Calculated properties

When MnV2O4 (I41/a) is calculated with r2SCAN+U, the formation energy is -2.42 eV/atom.
When a dilute Ti solute in Sr2CuMnO3S (P4/nmm) is calculated with r2SCAN (remark: it replaces Mn; with a chemical potential of -2.03 eV for the replaced atom), the heat of solution from its element is -6.11 eV.
We ran MACE-MPA-0 (machine-learned potential) on CuAcTeO6 (P312) and found that its elastic constant C44 is 46.09 GPa, its Poisson's ratio (Hill average) is 0.340, its longitudinal speed of sound in a polycrystal is 4.979 km/s, its transverse speed of sound in a polycrystal is 2.451 km/s and its elastic Debye temperature is 337.8 K.
We ran r2SCAN+rVV10 on β-ZrNCl (evaluated at temperature T = 600 K) and found that its frequency below which heat is carried (50%) is 87 cm-1 and its frequency below which heat is carried (90%) is 209 cm-1.
We ran r2SCAN+rVV10 with HSE06 band edges on a Fe-on-Sc substitution in ScTbRb2Te4 (P2/m) and found that its zero phonon line (electron capture at charge 0) is 1.00 eV, its relaxation energy (electron capture at charge 0) is 0.23 eV, its mean phonon energy (electron capture at charge 0) is 16 meV, its lower bound on the Huang Rhys factor (electron capture at charge 0) is 14.7, its classical barrier to nonradiative capture (electron capture at charge 0) is 0.64 eV and its emission peak if radiative (electron capture at charge 0) is 0.77 eV.
We ran r2SCAN on GaCuO2 (Pna2_1) and found that its electron density of states mass is 0.88 m_e, its effective density of conduction states at 300 K is 2.1e+19 per cm³, its distance to the next conduction band is 3.19 eV, its hole mass is 15 m_e, its hole density of states mass is 19 m_e and its effective density of valence states at 300 K is 2.2e+21 per cm³.
When the NaBr(110) [Fm-3m]/Bi2O2Se(103) [I4/mmm] interface is calculated with r2SCAN+rVV10, the work of separation is 0.41 J/m², the shortest distance across is 2.33 Å and the interface dipole is 0.22 eV.
We ran r2SCAN+rVV10 shifted to the HSE06 gap on CuK2RbCs2Sb2 (R-3m) and found that its theoretical onset above band gap is 0.34 eV, its onset of direct absorption at 10 per μm is 2.35 eV, its direct absorption at 589 nm is 0.92 per μm and its efficiency of an ideal solar cell 0.5 μm thick by direct absorption is 16.9 %.
We ran r2SCAN on Sr2H3B5O11 (C2) and found that its field gradient Vzz (Sr) is -3.97 ×10²¹ V/m², its field gradient's asymmetry (Sr) is 0.42, its quadrupole coupling size (Sr) is 29.3 MHz and its highest NQR line (Sr) is 4.81 MHz.
We ran r2SCAN on LaB3F12 (P6_3/m) and found that its mean longitudinal polar phonon is 54 meV.
When InGaTe3 (Cmc21) is calculated with HSE06+D3(BJ), the volume is 30.3 Å³/atom.
When C6H8CaN2O8S2 (P-1) is calculated with r2SCAN+rVV10, the bulk modulus is 29 GPa.
We ran r2SCAN on Mn2Cs3H9 (P6_3/mmc) and found that its field gradient Vzz (Mn) is -0.52 ×10²¹ V/m², its field gradient's asymmetry (Mn) is 0.02, its quadrupole coupling size (Mn) is 4.13 MHz and its highest NQR line (Mn) is 1.24 MHz.
We ran r2SCAN on a neutral Hg vacancy in MgHgS2 (P3m1) (Hg-rich) and found that its change of net moment is 0.0 μB.
We ran r2SCAN+rVV10 with HSE06 band edges on a NaBr(100) [Fm-3m]/K2UO4(001) [I4/mmm] stack and found that its valence offset (film less substrate) is -0.215 eV and its conduction offset (film less substrate) is 1.84 eV.
When V2PdAgS4 (P-3m1) is calculated with r2SCAN, the hydrostatic bulk modulus is 65.4 GPa.